Calculated properties

crystal & symmetry & functional & result \\
\hline
SrAlInSnO6 & R3 & hybrid DFT (HSE06) & cell volume (hexagonal axes, Z = 3) 363.9 Å³ \\
BaAl2 & Imma & DFT (PBE) & cell volume 326.5 Å³; number of formula units Z 4 \\